First-principles data

Ti6PrAs7O24 in P1, No. 1 by r²SCAN (remark: 4f moments left out) => net magnetic moment μ 0.00 Bohr magnetons per atom
YB in Cmcm by r²SCAN => net magnetic moment μ 0.00 Bohr magnetons per atom